Calculated properties

PBEsol gives Zr3TaN4 (space group Pm-3m, No. 221) a density of 9.28 g/cc, a formation energy with respect to competing phases of 83 meV/atom and a N(EF) of 0.35 per eV per atom.

r2SCAN+rVV10 gives Cs2HfO3 (space group Pnma) a density of 5.53 g/cc, a formation energy with respect to competing phases of 136 meV/atom and a cohesive energy Ec of 5.42 eV/atom.

r2SCAN predicts that AcVO4 (space group P21/c, No. 14) has a density of 6.34 g/cc, a formation energy with respect to competing phases of -266 meV/atom and a cohesive energy Ec of 6.56 eV/atom.

r2SCAN predicts that Ta3Ir5 (space group Amm2, No. 38) has a density of 20.30 g/cc, a mean NN distance of 2.715 Å, a unit cell dimension a of 4.535 Å, a length of lattice vector b of 5.608 Å, a cell length c of 9.675 Å and a Ta-site bond length averaged over the 12 nearest neighbours of 2.800 Å.

r2SCAN predicts that Ca2Pd2Sb (space group C2/c, No. 15) has a density of 6.12 g/cc, a formation energy with respect to competing phases of 34 meV/atom, a cohesive energy Ec of 3.89 eV/atom and a N(EF) of 0.37 per eV per atom.

r2SCAN+rVV10 gives a-SiAlON (22.1 at.% Si, 18.1 at.% Al, 37.1 at.% O and 22.7 at.% N) (remark: a learned potential made the glass) a density of 2.93 g/cc.

r2SCAN gives GaAl2BSb4 (space group Pm, No. 6) a density of 4.921 g/cc, a mean NN distance of 2.485 Å, a unit cell dimension a of 5.969 Å, a length of lattice vector b of 4.174 Å, a cell length c of 8.419 Å and a cell angle beta (conventional cell) of 90.11 deg.

r2SCAN+rVV10 gives InSbO3 (space group C2, No. 5) a density of 6.64 g/cc, a formation energy with respect to competing phases of 51 meV/atom and a cohesive energy Ec of 4.43 eV/atom.

r2SCAN+rVV10 gives LaRh4Sn3Sb9 (space group R3, No. 146) a density of 8.24 g/cc, a formation energy with respect to competing phases of -13 meV/atom, a cohesive energy Ec of 4.28 eV/atom and a N(EF) of 0.00 per eV per atom.

r2SCAN predicts that LaF (space group P321, No. 150) has a density of 6.04 g/cc, a formation energy with respect to competing phases of 37 meV/atom, a cohesive energy Ec of 5.37 eV/atom and a N(EF) of 0.31 per eV per atom.

r2SCAN+U gives IrVO5 (space group Pnma, No. 62) a density of 5.01 g/cc, a formation energy with respect to competing phases of 73 meV/atom and a N(EF) of 0.15 per eV per atom.

r2SCAN gives diamond cubic Si (space group Fd-3m) a density of 2.31 g/cc, a formation energy with respect to competing phases of 0 meV/atom and a cohesive energy Ec of 4.67 eV/atom. As measured, Si (Fd-3m) has a density of 2.33 g/cm³ (bulk) and a cohesive energy of 4.64 eV per atom (diamond).

r2SCAN gives FeRe2N3 (space group P4/mmm, No. 123) (non-spin-polarized) a density of 12.59 g/cc, a cohesive energy Ec of 5.57 eV/atom and a N(EF) of 0.987 per eV per atom.

r2SCAN gives CaMn2Co5 (space group P-3m1) a density of 5.91 g/cc, a formation energy with respect to competing phases of 28 meV/atom, a cohesive energy Ec of 4.11 eV/atom and a N(EF) of 0.47 per eV per atom.

r2SCAN gives Co-B-Zr-Mo metallic glass (23 at.% B, 9 at.% Zr and 6 at.% Mo, balance Co) (remark: a learned potential made the glass) a density of 8.13 g/cc.

r2SCAN+rVV10 gives BaYCuS3 (space group Cmcm, No. 63) a density of 4.69 g/cc, a formation energy with respect to competing phases of -61 meV/atom and a cohesive energy Ec of 5.32 eV/atom.

r2SCAN+rVV10 predicts that SnSe (space group Imm2, No. 44) has a density of 6.08 g/cc, a cohesive energy Ec of 3.52 eV/atom and a N(EF) of 0.01 per eV per atom. In experiments on SnSe (Pnma), the density is 6.18 g/cm³ (theoretical (fully dense) density) and the cohesive energy is 619 kJ/mol (heats of formation).

r2SCAN+rVV10 gives amorphous hafnium silicon magnesium titanium oxide (Hf0.45Si0.28Mg0.18Ti0.09O1.82) (remark: a learned potential made the glass) a density of 6.05 g/cc.

r2SCAN gives Ru2CuAl3 (space group P-3m1, No. 164) a density of 7.35 g/cc, a formation energy with respect to competing phases of 53 meV/atom, a cohesive energy Ec of 5.16 eV/atom and a N(EF) of 0.43 per eV per atom.

r2SCAN+U predicts that AlMoO3 (space group P21/m, No. 11) has a density of 4.76 g/cc and a formation energy with respect to competing phases of 89 meV/atom.

r2SCAN+rVV10 gives amorphous lead bismuth barium oxide (Pb0.5Bi0.3Ba0.2O1.15) (remark: a learned potential made the glass) a density of 7.60 g/cc.

r2SCAN+D3(BJ) predicts that BiInSb2S6 (space group R3m, No. 160) has a density of 5.207 g/cc, a mean NN distance of 2.680 Å, a unit cell dimension a of 3.901 Å, a cell length c of 55.16 Å and a d_avg (S site to first-shell neighbours) of 2.762 Å.

r2SCAN+U predicts that Sr2FeMoO6 (space group I4/m, No. 87) has a density of 5.68 g/cc. When it is measured, the density is 5714 kg/m³ (tetragonal double perovskite).

r2SCAN+rVV10 gives In4AsP3 (space group I-42m, No. 121) a density of 4.98 g/cc, a formation energy with respect to competing phases of 2 meV/atom and a cohesive energy Ec of 3.39 eV/atom.

r2SCAN+rVV10 predicts that Ni2TeS3 (space group P21, No. 4) has a density of 5.53 g/cc, a formation energy with respect to competing phases of 93 meV/atom, a cohesive energy Ec of 3.91 eV/atom and a N(EF) of 0.23 per eV per atom.

r2SCAN gives LaCu3Ru4O12 (space group Im-3, No. 204) a density of 7.37 g/cc, a formation energy with respect to competing phases of 9 meV/atom, a cohesive energy Ec of 5.12 eV/atom and a N(EF) of 0.36 per eV per atom.

r2SCAN gives Ga4N3P (space group Pm, No. 6) a density of 5.476 g/cc, a mean NN distance of 2.000 Å, a unit cell dimension a of 5.480 Å, a length of lattice vector b of 3.341 Å, a cell length c of 5.828 Å and a cell angle beta (conventional cell) of 90.35 deg.

r2SCAN predicts that Cs3Al11O18 (space group P-3m1, No. 164) has a density of 4.13 g/cc, a formation energy with respect to competing phases of 51 meV/atom and a cohesive energy Ec of 5.96 eV/atom.

r2SCAN+U gives pseudobrookite Fe2TiO5 a density of 4.34 g/cc and a formation energy with respect to competing phases of 28 meV/atom. Measurements on it find a density of 4.39 g/cm³ (pseudobrookite, mineral specific gravity).

r2SCAN+rVV10 gives amorphous lanthanum aluminum hafnium oxide (La0.59Al0.31Hf0.1O1.55) (remark: a learned potential made the glass) a density of 5.74 g/cc.

r2SCAN predicts that NaSc2Ti4Nb4N11 (space group P-3m1, No. 164) has a density of 5.95 g/cc, a cohesive energy Ec of 6.49 eV/atom and a N(EF) of 0.108 per eV per atom.

r2SCAN predicts that In2AlAs3 (space group I-4m2, No. 119) has a density of 5.04 g/cc, a formation energy with respect to competing phases of 15 meV/atom and a cohesive energy Ec of 3.29 eV/atom.